Computed values

According to r2SCAN, Bi3Li4 in #71 (wavelength: 633, thickness: 10) has a lowest plasma energy E_p over electric-field directions of 4.23 eV, a ratio of the second-largest to the largest principal plasma energy of 0.57, a spectral width of the transparent region above the lowest plasmon frequency of 0.00 eV, an optical reflectance for 633 nm light of 54 %, a LSPR quality factor −ε′/ε″ (λ = 633 nm) of 0.50 and a lightness index L* of 78.

At the r2SCAN level, CsCl-type FeTi (wavelength: 633, thickness: 10) shows a lowest plasma energy E_p over electric-field directions of 3.70 eV, a ratio of the second-largest to the largest principal plasma energy of 1, an optical reflectance for 633 nm light of 59 %, a LSPR quality factor −ε′/ε″ (λ = 633 nm) of 0.00, a lightness index L* of 81 and a CIELAB a* of 1.